compound, symmetry, theory, remark, result
orthorhombic NbScF₈, "Amm2, #38", r2SCAN+D3(BJ), -, volume of the unit cell 233.9 Å³; number of formula units Z 2
WMo3, Cmmm, EAM (force field), -, volume of the unit cell (8 atoms) 125.8 Å³
tetragonal Na₃KTe₂, "P4̄m2, #115", r²SCAN, -, volume of the unit cell 213.6 Å³; number of formula units Z 1
rhombohedral AgLi₃Cl₄, "R3m, #160", PET-MAD-S 1.6+D3(BJ) (machine-learned potential), -, volume of the unit cell (hexagonal axes) 512.4 Å³; number of formula units Z 3
hexagonal ordered ZrI₁.₅Br₁.₅, "P6̄2m, #189", r2SCAN+D4, -, volume of the unit cell 293.8 Å³; number of atoms in the cell 8
MgRuB4, Pbam, r²SCAN, -, volume of the unit cell (24 atoms) 224.4 Å³; volume per atom 9.350 Å³
cubic Al₄PN₃, "P4̄3m, #215", PET-OMAD-S (machine-learned potential), -, volume of the unit cell (Z = 1) 101.2 Å³
hexachlorobenzene (C₆Cl₆), -, HSE06+D3, -, volume of the unit cell 482.3 Å³; number of atoms in the cell 24; volume per atom 20.10 Å³
monoclinic NbHfGe₂Si₂, "C2, #5", PBE, -, volume of the unit cell (12 atoms) 195.5 Å³
orthorhombic SiC, "Iba2, #45", r²SCAN, -, volume of the unit cell 161.0 Å³; number of atoms in the cell 16; volume per atom 10.06 Å³
monoclinic AgY₂NaSe₄, "P2/m, #10", PET-OMAD-S+D3(BJ) (machine-learned potential), -, volume of the unit cell (Z = 1) 182.2 Å³
orthorhombic MgB₄C₂N₂, "P2₁2₁2, #18", r²SCAN, -, volume of the unit cell 175.1 Å³; number of formula units Z 2
monoclinic CrCaSi₂O₆, "C2/c, #15", r²SCAN, -, volume of the unit cell (Z = 4) 460.0 Å³
BaMoAsO6, P312, PET-OMat-S (machine-learned potential), -, volume of the unit cell (Z = 1) 136.3 Å³
tetragonal Pd₂Pt₅Mg, "I4/mmm, #139", MACE-MPA-0 (machine-learned potential), -, volume of the unit cell (16 atoms) 246.6 Å³
WPt5, P4/mmm, PBEsol, -, volume of the unit cell (6 atoms) 90.47 Å³; volume per atom 15.08 Å³
tetragonal Mg₃SrSiN₄, "I4₁/a, #88", revPBE, -, volume of the unit cell (Z = 16) 1878 Å³
orthorhombic TaGeW₂Si₂, "Amm2, #38", PET-OMAD-S (machine-learned potential), -, volume of the unit cell 178.6 Å³; number of formula units Z 2
hexagonal AgSr₂LiAs₂, "P6̄m2, #187", AM05, -, volume of the unit cell (6 atoms) 143.0 Å³
Sn7CuO8, Cm, vdW-DF-C09, doubtful, volume of the unit cell (Z = 2) 563.0 Å³; volume per atom 17.59 Å³
triclinic In₄Cu₄Te₃SeS₄, "P1, #1", PBEsol, -, volume of the unit cell 387.0 Å³; number of formula units Z 1
CaCu5-type Cu₅La, "P6/mmm, #191", PW91, -, volume of the unit cell (Z = 1) 94.80 Å³
orthorhombic Sc₃Sb₂Se, "Immm, #71", PBEsol, -, volume of the unit cell 274.2 Å³; number of atoms in the cell 12
triclinic KC₂N₅H₄O₆, "P1, #1", r2SCAN+D3(BJ), -, volume of the unit cell (18 atoms) 202.6 Å³